Crystal	Symmetry	Functional	Remark	Result
Ba2ScBiO6	R-3	SCAN0	doubtful	unit-cell volume (hexagonal axes, 30 atoms) 432.0 Å³
cobalt phosphoselenide (CoPSe)	P213	r²SCAN+rVV10	-	unit-cell volume (Z = 4) 172.4 Å³